Compound & Space group & Theory & Result \\
\hline
AgLiAl2Se4 & I-4 & HSE06 & unit cell volume 383.9 Å³; number of formula units Z 2 \\
B1 magnesium telluride & - & PET-OMat-S (machine-learned potential) & volume of the conventional unit cell (Z = 4) 213.1 Å³; volume per atom 26.63 Å³ \\
Sn6C5Ge & P3m1 & rVV10 & cell volume V 223.7 Å³; number of formula units Z 1 \\
BaCaN4 & C2 & MS-PBEl & unit cell volume 193.3 Å³; number of formula units Z 2 \\
GaScInN3 & I4mm & r²SCAN & unit-cell volume 136.1 Å³; number of formula units Z 2 \\
ScMnC2 & P6_3/mmc & r²SCAN & unit-cell volume 85.12 Å³; number of atoms in the cell 8; volume per atom 10.64 Å³ \\
TbRh2Ge2 & I4/mmm & r²SCAN & volume of the conventional unit cell 174.0 Å³; number of atoms in the cell 10 \\
KAg2 & Imma & PET-OMAD-S (machine-learned potential) & unit-cell volume (Z = 4) 307.3 Å³ \\
cadmium(II) chromate (CdCrO4) & Pmn2_1 & r2SCAN+rVV10 & conventional cell volume (12 atoms) 157.7 Å³ \\
B2 RhGa & Pm-3m & HISS & volume of the conventional unit cell (2 atoms) 26.56 Å³ \\
C32H34N2O2S2 & P-1 & r2SCAN+rVV10 & cell volume 638.7 Å³; number of atoms in the cell 72; volume per atom 8.871 Å³ \\
Sb4Se4TeS & C2/m & rev-vdW-DF2 & unit-cell volume 550.5 Å³; number of formula units Z 2; volume per atom 27.53 Å³ \\